First-principles data

HSEsol run on strontium pyroantimonate (Sr2Sb2O7) (Fd-3m, #227) finished: magnetization M = 0.00 μ_B/atom